ZnIn2SnAs4 (zinc indium tin arsenide) (I-42m, tetragonal), calculated at 300 K
functional: r2SCAN+rVV10
cubic anharmonicity of the forces at classical thermal amplitudes as a percentage of the harmonic term: 18
4ph percentage of the scattering rate of heat-carrying modes: 15
wave-like tunneling share of κ_L in percent: 1

Y2NiTiO6 (P21/c), at 300 K
functional: r2SCAN+U
cubic anharmonicity of the forces at classical thermal amplitudes as a percentage of the harmonic term: 14
4ph percentage of the scattering rate of heat-carrying modes: 7
wave-like tunneling share of κ_L in percent: 9

NiRhTaO6 (P42nm), at 600 K
functional: r2SCAN+U
cubic anharmonicity of the forces at classical thermal amplitudes as a percentage of the harmonic term: 21
4ph percentage of the scattering rate of heat-carrying modes: 14
wave-like tunneling share of κ_L in percent: 19

BiSiTe3 (R-3), at 600 K
functional: r2SCAN+rVV10
cubic anharmonicity of the forces at classical thermal amplitudes as a percentage of the harmonic term: 26
4ph percentage of the scattering rate of heat-carrying modes: 14
wave-like tunneling share of κ_L in percent: 11

LaSiP3 (P2_1/c, monoclinic), calculated at 300 K
functional: r²SCAN
cubic anharmonicity of the forces at classical thermal amplitudes as a percentage of the harmonic term: 17
4ph percentage of the scattering rate of heat-carrying modes: 5
wave-like tunneling share of κ_L in percent: 3

SrB2O4 (Pbcn, orthorhombic), calculated at 300 K
functional: r²SCAN
cubic anharmonicity of the forces at classical thermal amplitudes as a percentage of the harmonic term: 13

ZnNiMnF6 (zinc nickel manganese fluoride) (P-31c, trigonal), calculated at 300 K
functional: r2SCAN+U
cubic anharmonicity of the forces at classical thermal amplitudes as a percentage of the harmonic term: 22
4ph percentage of the scattering rate of heat-carrying modes: 7
wave-like tunneling share of κ_L in percent: 10

tetragonal Na3PO4, calculated at 300 K
functional: r²SCAN
cubic anharmonicity of the forces at classical thermal amplitudes as a percentage of the harmonic term: 16
wave-like tunneling share of κ_L in percent: 68